Crystal; Space group; System; Method; Remark; Result
La4Zn2Al; R-3m; -; r²SCAN; -; ΔHf -0.2 eV atom⁻¹
CuInCl4; C2/m; -; optB88-vdW; -; bulk modulus 25 GPa
Cr₃C; Pnma, no. 62; Mn as a dilute alloying solute; r²SCAN; "it replaces Cr; with a chemical potential of 0.0 eV for the replaced atom"; solution enthalpy referenced to the pure solute element -0.11 eV
BaAg₂GaTe₄; I4̄2m, no. 121; -; r²SCAN+rVV10; -; "Ag 4d PDOS at EF (states/eV/Ag atom) 0.25; Ba 5d PDOS at EF (states/eV/Ba atom) 0.10; Ga 4s PDOS at EF (states/eV/Ga atom) 0.004; Ga 4p PDOS at EF (states/eV/Ga atom) 0.075; Te 5s PDOS at EF (states/eV/Te atom) 0.013; Te 5p PDOS at EF (states/eV/Te atom) 0.62"
Rh2CuAl3; P3m1; -; r²SCAN; -; "mean density of states in a window of roughly ±0.2 eV centred on EF 0.506 states/eV per atom; orientationally averaged unscreened plasma frequency 4.578 eV; basal-plane Drude plasma energy ħω_p 5.280 eV; c-axis Drude plasma frequency 2.667 eV; orientation-averaged ρλ product 12.06 10⁻¹⁶ Ω m²; resistivity–mean free path product in the basal plane 9.331 10⁻¹⁶ Ω m²"
MgHf₃N₄; Pm3̄m, no. 221; shear strain of +2.4% between the [001] and [110] directions; PET-OMAD-S (machine-learned potential); -; lowest optical phonon frequency at Γ (imaginary shown as negative) 143.5 cm⁻¹
LaCuTeS; P2₁/c, no. 14; -; r²SCAN with HSE06 band edges; -; "p-type doping limit above the VBM -0.37 eV; n-type doping limit (E_CBM − EF) 0.36 eV"
Sr₂Cu₂ZrSe₅; C2/m, no. 12; -; r²SCAN shifted to the HSE06 gap; -; "long-wavelength refractive index 2.95; clamped-ion dielectric permittivity ε(∞) 8.73; index of refraction n for 589 nm light 3.76; optical anisotropy Δn in the long-wavelength limit 0.379; birefringence at 589 nm 1.585; energy at which direct absorption first reaches 1 per micrometre 0.90 eV"
ordered Hf₀.₅Zr₀.₅O₂; P1̄, no. 2; Zrᵢ defect; r²SCAN with HSE06 band edges; further charges may be stable; "(0/+) donor level above the valence band 4.58 eV; (0/+) donor level below the conduction band 0.80 eV"
ZrTa2B4; Immm; -; r²SCAN; -; "plasma energy 4.06 eV; RMS Fermi velocity 7.06 ×10⁵ m/s; ρ·λ 22.5 ×10⁻¹⁶ Ω m²; minimum unscreened plasma frequency 3.90 eV; maximum Drude plasma frequency 4.37 eV; ρλ product along the best axis 19.0 ×10⁻¹⁶ Ω m²"
BiScO3; Pnma; -; r²SCAN; -; "bulk/shear modulus ratio 2.10; longitudinal speed of sound 5.84 km/s; shear sound velocity 3.15 km/s; average sound velocity 3.52 km/s; Debye temperature 445 K; minimal lattice thermal conductivity (k_min) 1.2 W/m·K"
ordered W₁.₅Mo₁.₅Ru; P4̄m2, no. 115; -; HSE; -; atomic volume 15 Å³/atom
Ba3LaAg4; P4/mmm; -; r²SCAN; -; ρ × λ (worst axis) 19.0 ×10⁻¹⁶ Ω m²
ZnCd₄SSe₄; Imm2, no. 44; -; r²SCAN; without LO-TO splitting; top zone-centre optical mode 270 cm⁻¹
Si(110)–RhSi interface, with Ir segregated at the interface; -; -; r²SCAN with HSE06 band edges; this method failed its lab check; "Schottky barrier to the conduction band 0.64 eV; Schottky barrier to the valence band 0.48 eV"
LaZrCu2Sb2; P-3m1; -; r²SCAN; -; atomic volume 22 Å³/atom
Sr₁₁LaFe₆Mo₆O₃₆; P1, no. 1; -; r²SCAN+U; -; "first-order pressure coefficient of the electronic gap -17.9 meV/GPa; calculated band gap volume deformation potential 2.97 eV; calculated aV (lowest direct gap) 2.63 eV; d ln μ/d ln V of the magnetic moment μ 0.17; hydrostatic bulk modulus 166 GPa"
CrGeOS; Amm2, no. 38; -; r²SCAN+rVV10; -; "11 component of the elastic stiffness tensor in Voigt notation 201 GPa; 12 component of the elastic stiffness tensor in Voigt notation 17.5 GPa; 13 component of the elastic stiffness tensor in Voigt notation 8.0 GPa; 22 component of the elastic stiffness tensor in Voigt notation 120 GPa; 23 component of the elastic stiffness tensor in Voigt notation 7.5 GPa; 33 component of the elastic stiffness tensor in Voigt notation 75.9 GPa"
cubic antiperovskite Sr₃SnO; -; V_O× defect, in the oxygen-rich limit; r²SCAN+rVV10; -; formation energy E_f 7.1 eV
(011)-oriented AuP₁₀ surface; P1̄, no. 2; top layer P, then 3 P; r²SCAN+rVV10; -; surface relaxation Δz of the outer P atoms (relative to the slab center, outward positive) -0.03 angstrom
SrPtO₃; Pnma, no. 62; -; r²SCAN + SOC; -; "spin splitting ΔEVB 0.00 meV; valence-band spin-splitting coefficient α 0.00 eV Å; SOC-induced conduction-band spin splitting 0.00 meV; spin-splitting coefficient αCB 0.00 eV Å"
BaB₂SnO₆; R3̄, no. 148; -1.5% biaxial strain parallel to (0001); r²SCAN; -; "lowest optical phonon frequency at Γ (imaginary shown as negative) 92.46 cm⁻¹; mean electronic dielectric constant ε∞ 3.038; directionally averaged long-wavelength refractive index 1.743; optical anisotropy Δn (ne − no) -0.084"
CaV2O4; C2221; -; r²SCAN+U; -; net magnetic moment μ 0.0 μB per atom
Mg₂CoNb₂O₈; C2/c, no. 15; -; r²SCAN+U; -; "root mean square displacement (RMSD) of Nb along the crystallographic a axis at 298 K 0.064 angstrom; b-axis RMS displacement of Nb at 298 K 0.064 angstrom; u_rms,∥c(Nb, 298 K) 0.060 angstrom; root mean square displacement (RMSD) of O along the crystallographic a axis at 298 K 0.080 angstrom; b-axis RMS displacement of O at 298 K 0.078 angstrom; u_rms,∥c(O, 298 K) 0.075 angstrom"
P4/nmm BiOCl(001)/F4̄3m GaP(110) interface, fit 2; -; -; r²SCAN+rVV10; -; "W_sep 0.193 J m-2; shortest distance across the interface 3.39 angstrom; interfacial dipole energy -0.0956 eV"
ordered Zr₀.₂₅Ti₀.₇₅O₂; P2/c, no. 13; -; HSE; -; calculated band gap 4.0 eV
ordered Mg₀.₅Zn₀.₅S; R3m, no. 160; valence-band holes; HSE06 + SOC; -; "Seebeck coefficient α for a doping density of 1e+18/cm³ at 900 K 771 μV K⁻¹; Seebeck coefficient α for a doping density of 1e+19/cm³ at 900 K 573 μV K⁻¹; Seebeck coefficient α for a doping density of 1e+20/cm³ at 900 K 376 μV K⁻¹; Seebeck coefficient α for a doping density of 1e+21/cm³ at 900 K 191 μV K⁻¹"
ordered Cs₀.₅Rb₀.₅S; Imm2, no. 44; -; HSE; -; ΔHf -1.0 eV atom⁻¹
YZrRu4; F-43m; -; r²SCAN; -; "imaginary part of the interband dielectric function at 0.5 eV 129; imaginary part of the interband dielectric function at 0.75 eV 62; imaginary part of the interband dielectric function at 1 eV 62; imaginary part of the interband dielectric function at 1.25 eV 62; imaginary part of the interband dielectric function at 1.5 eV 58; imaginary part of the interband dielectric function at 2 eV 53"
(110)-oriented brownmillerite-type Ca₂MnAlO₅ surface; -; top layer half a layer of Mn, then CaO; r²SCAN; -; E_vac − EF 2.8 eV
CaPd₃Zn₂; P6/mmm, no. 191; -; r²SCAN; -; atomic volume 18 Å³/atom
Pd₄Se; P4̄2₁c, no. 114; -; r²SCAN; -; "u_rms,∥c(Pd, 298 K) 0.093 angstrom; u_rms of Pd perpendicular to c at 298 K 0.094 angstrom; u_rms,∥c(Se, 298 K) 0.084 angstrom; u_rms of Se perpendicular to c at 298 K 0.084 angstrom"